We ran HSE06 + spin-orbit coupling on positive charge carriers (holes) in cubic SrCa3O4 (Pm-3m) and found that its Seebeck coefficient at 900 K (doping 1e+18 per cm³) is 843 μV/K, its Seebeck coefficient at 900 K (doping 1e+19 per cm³) is 644 μV/K, its Seebeck coefficient at 900 K (doping 1e+20 per cm³) is 447 μV/K and its Seebeck coefficient at 900 K (doping 1e+21 per cm³) is 254 μV/K.
We ran r²SCAN on monoclinic RbCoC4O4 (C2/c) and found that its electron density of states mass is 11 m_e, its effective density of conduction states at 300 K is 9.1e+20 per cm³, its distance to the next conduction band is 0.00 eV, its hole mass is 37 m_e, its hole density of states mass is 19 m_e and its effective density of valence states at 300 K is 2.1e+21 per cm³.
When CaAu4Cd2 (I4/mmm) is calculated with r²SCAN, the phonon energy below which half of the resistivity at 77 K lies is 6.6 meV.
When the rhombohedral MgHgS2 (11-20) surface (R3m) (outermost layer MgHgS2, subsurface MgHgS2, from the bulk band edges) is calculated with HSE06, the surface ionization energy is 6.3 eV.